First-principles data

crystal  symmetry  method  formation energy [eV per atom]
Ag₂AsOF₅  Imm2  SevenNet-0+D3(BJ) (machine-learned potential)  -1.4